PBEsol run on Cu2MnZrSe4 in Fmm2, No. 42 finished: volume of the unit cell (32 atoms) = 725.2 Å³
PBEsol run on aluminum telluride in Cm, No. 8 finished: conventional cell volume (10 atoms) = 312.4 Å³, volume per atom = 31.24 Å³